Computed values

At the r2SCAN level, the (101) surface of HfAu (P4/nmm) (ending in half a plane of Hf over Hf) shows a work function of 3.63 eV.
According to r2SCAN+rVV10, the (100) antiperovskite Sr3SnO surface (Pm-3m) (Sr2O-terminated, with SrSn beneath) has a work function of 2.96 eV.
According to r2SCAN, the (01-12) In5Bi surface (R32) (InBi-terminated, with In beneath) has a work function of 4.06 eV.
At the r2SCAN level, the (0001) Zr10Si7 surface (P-31m) (terminated by 2 Zr, with Zr3Si3 beneath) shows a work function of 2.84 eV.
According to r2SCAN, the (011) TiTa4W3 surface (Pmmm) (TiTa-terminated, with TaW beneath) has a work function of 3.58 eV.
According to r2SCAN+rVV10, the (11-23) MnVTe3 surface (R-3) has a work function of 5.11 eV.
According to r2SCAN, the (001) surface of Ca2Cu5Al5 (Pmmm) (ending in CaCu over Cu) has a work function of 2.97 eV.
According to r2SCAN+rVV10, the (010) Ti3SiO surface (Cmcm) has a work function of 3.83 eV.
At the r2SCAN level, the (110) Heusler Co2VAl surface (Co2VAl-terminated, with Co2VAl beneath) shows a work function of 4.78 eV.
At the MGGAC level, the (110) facet of lanthanum monoantimonide (LaSb) (P4/mmm) (8.8 Å film) shows a work function of 3.43 eV.
At the LDA level, the (321) Sc4NbGe3 surface (I4/mcm) shows a work function of 3.88 eV.
At the r2SCAN+rVV10 level, the (110) Sc2AgTl surface (Fm-3m) shows a work function of 4.03 eV.